orthorhombic Pb₄Mg₂Se₄TeS (space group Amm2) by DFT (PBEsol) -> cell volume (24 atoms) 640.8 Å³, volume per atom 26.70 Å³
monoclinic La₂InGaO₆ (space group P2₁/c) by r2SCAN meta-GGA -> cell volume (20 atoms) 260.2 Å³, volume per atom 13.01 Å³
monoclinic Si₂Se (space group P2₁/m) by DFT-LDA -> cell volume (Z = 2) 130.6 Å³, volume per atom 21.76 Å³
tetragonal HfTiSi (space group I4/mmm) by r2SCAN meta-GGA -> cell volume 206.3 Å³, number of formula units Z 4
tetragonal HfSc₂Cu (space group P4/mmm) by DFT (PBEsol) -> cell volume (4 atoms) 77.17 Å³, volume per atom 19.29 Å³
rhombohedral KN₃ (space group R-3m) by HSE06 hybrid DFT -> cell volume (hexagonal axes, Z = 3) 250.6 Å³
rhombohedral RbTaO₃ (space group R-3) by HSE06 hybrid DFT -> cell volume (hexagonal axes) 493.8 Å³, number of atoms in the cell 30, volume per atom 16.46 Å³
hexagonal Ta₃C₂Si (space group P6₃/mmc) by r²SCAN+SOC -> cell volume 153.3 Å³, number of atoms in the cell 12
rhombohedral Pb₄HgSe₂Te₃ (space group R3m) by MACE-MPA-0 (machine-learned potential) -> cell volume (hexagonal axes, Z = 3) 969.0 Å³
triclinic Cu₂AlGaSSe₃ (space group P1) by DFT (PBEsol) -> cell volume 164.5 Å³, number of formula units Z 1
orthorhombic Rb₂PtCd (space group Cmcm) by r2SCAN meta-GGA -> cell volume 542.6 Å³, number of atoms in the cell 16
orthorhombic Y₂PdSn (space group Amm2) by SCAN -> cell volume (8 atoms) 198.4 Å³
monoclinic PtSBr (space group C2/m) by HSE06+D3 -> cell volume (12 atoms) 267.1 Å³
trigonal Au₄Ga₃Sb₃ (space group P3m1) by r2SCAN meta-GGA -> cell volume (10 atoms) 221.5 Å³
CsAuClF2 (space group C2/m) by DFT (PBEsol) -> cell volume (20 atoms) 541.2 Å³
orthorhombic La₂Ti₃O₇Se₂ (space group Cmc2₁) by HSE06 hybrid DFT -> cell volume 947.5 Å³, number of atoms in the cell 56, volume per atom 16.92 Å³
orthorhombic Na₂YTe₂F (space group Cmmm) by r2SCAN meta-GGA -> cell volume (12 atoms) 342.4 Å³
ScHf2Ti6N9 (space group R-3m) by r2SCAN meta-GGA -> cell volume (hexagonal axes) 547.0 Å³, number of atoms in the cell 54
tetragonal Li₂V₂Os₂SnPb (space group P-4m2) by HSE06 hybrid DFT -> cell volume 119.5 Å³, number of atoms in the cell 8
trigonal Rb₂Pa(PO₄)₂ (space group P-3) by r2SCAN meta-GGA -> cell volume (Z = 1) 242.3 Å³, volume per atom 18.64 Å³
CuAg2Zn8 (space group C2/m) by r2SCAN meta-GGA -> cell volume 313.5 Å³, number of formula units Z 2
rhombohedral SnSiGe₂ (space group R3m) by SevenNet-0 (machine-learned potential) -> cell volume (hexagonal axes) 306.4 Å³, number of formula units Z 3, volume per atom 25.53 Å³
tetragonal CdZnSe₂ (space group P-4m2) by Stillinger-Weber (force field) -> cell volume (4 atoms) 100.4 Å³, volume per atom 25.11 Å³
tetragonal ZrNi₂Ge₂ (space group P4/nmm) by r2SCAN meta-GGA -> cell volume (Z = 2) 145.9 Å³, volume per atom 14.59 Å³
monoclinic Na₃BO₃ (space group P2₁/m) by r2SCAN meta-GGA -> cell volume 179.1 Å³, number of formula units Z 2
monoclinic Ti₂FeNi₃O₈ (space group C2/m) by CHGNet 0.3.0 (machine-learned potential) -> cell volume (28 atoms) 308.6 Å³
orthorhombic Cu₃TaTe₂Se₂ (space group Cmm2) by r2SCAN meta-GGA -> cell volume 394.1 Å³, number of formula units Z 2
monoclinic LuOCl (space group C2/m) by rev-vdW-DF2 -> cell volume 219.4 Å³, number of atoms in the cell 12
Ru6ZnAl5 (space group Immm) by r2SCAN meta-GGA -> cell volume (24 atoms) 318.7 Å³
rocksalt HfN (space group Fm-3m) by optB88-vdW -> cell volume (Z = 4) 94.15 Å³
2H-BaNiO₃ (space group P6₃/mmc) by WC -> cell volume (Z = 2) 130.4 Å³
monoclinic NaEu₃GdS₅ (space group Cm) by DFT (PBE) -> cell volume 488.6 Å³, number of atoms in the cell 20